First-principles data

compound & space group & theory & remark & result \\
\hline
C$_{12}$H$_{12}$ClFN$_2$O$_3$ & #2 & r²SCAN+rVV10 & - & unit-cell volume (62 atoms) 604.5 Å³ \\
Janus SnSSe & P3m1 & PET-MAD-S 1.6+D3(BJ) (machine-learned potential) & - & unit-cell volume (3 atoms) 73.16 Å³ \\
AlB2-type ThSi$_2$ & - & optB86b-vdW & - & unit-cell volume (Z = 1) 61.05 Å³; volume per atom 20.35 Å³ \\
Hf$_2$Zr$_2$O & #164 & r²SCAN+D3(BJ) & - & unit-cell volume (Z = 1) 92.41 Å³ \\
Mo$_3$Ir$_2$Ni & #187 & DFT (PBEsol) & - & unit-cell volume (Z = 1) 84.41 Å³; volume per atom 14.07 Å³ \\
NaAuCo2O4 & C2/m & PET-OMAD-S (machine-learned potential) & - & unit-cell volume (32 atoms) 346.6 Å³ \\
Nb$_9$C$_8$ & #162 & DFT (PBEsol) & - & unit-cell volume (Z = 1) 197.7 Å³; volume per atom 11.63 Å³ \\
Ag$_8$Al$_6$RhHfF$_{32}$ & #2 & DFT (r2SCAN) & - & unit-cell volume 605.8 Å³; number of formula units Z 1 \\
Ba$_2$Sr$_3$LaCa$_6$ & #107 & HSE12s & - & unit-cell volume (24 atoms) 1214 Å³ \\
Au$_5$SnAs$_2$ & #71 & hybrid DFT (HSE06) & - & unit-cell volume 318.5 Å³; number of atoms in the cell 16; volume per atom 19.90 Å³ \\
Se & #5 & MACE-MPA-0+D3(BJ) (machine-learned potential) & doubtful: it relaxed to a cell whose proportions differ from the given one's by over 8% & unit-cell volume 172.3 Å³; number of atoms in the cell 6; volume per atom 28.72 Å³ \\
NiSi & #59 & DFT (PBE) & - & unit-cell volume (4 atoms) 46.95 Å³ \\
Pr$_2$MgNiO$_6$ & #11 & DFT (r2SCAN) & - & unit-cell volume 227.6 Å³; number of atoms in the cell 20 \\
Sc4Se3S & Pm-3m & DFT (r2SCAN) & - & unit-cell volume (8 atoms) 157.5 Å³ \\
CdHg$_4$S$_4$Te & #160 & DFT (PBEsol) & - & unit-cell volume (hexagonal axes, 30 atoms) 826.1 Å³ \\
Zr$_6$PdSi$_2$ & #189 & mBEEF & - & unit-cell volume (Z = 1) 177.4 Å³; volume per atom 19.71 Å³ \\
CdZn$_3$S$_2$Se$_2$ & #38 & r²SCAN+rVV10 & - & unit-cell volume (16 atoms) 355.5 Å³ \\
CaCdSb & #189 & PBE+D3(BJ) & - & unit-cell volume 243.8 Å³; number of formula units Z 3 \\
Y$_2$SnSe$_4$ & #12 & DFT (r2SCAN) & - & unit-cell volume 416.3 Å³; number of atoms in the cell 14 \\
CuSn$_2$Sb$_3$ & #9 & DFT (r2SCAN) & - & unit-cell volume (24 atoms) 761.8 Å³; volume per atom 31.74 Å³ \\
Mn$_2$TiSn & #225 & DFT (r2SCAN) & - & unit-cell volume 259.7 Å³; number of formula units Z 4; volume per atom 16.23 Å³ \\
TaWGa$_6$ & #12 & DFT (PBE) & - & unit-cell volume (Z = 2) 254.2 Å³ \\
K$_2$Au$_2$GeSe$_4$ & #70 & DFT (r2SCAN) & - & unit-cell volume 2056 Å³; number of atoms in the cell 72; volume per atom 28.55 Å³ \\
VMo$_2$CrN$_4$ & #164 & MACE-MPA-0 (machine-learned potential) & - & unit-cell volume 75.16 Å³; number of formula units Z 1; volume per atom 9.395 Å³ \\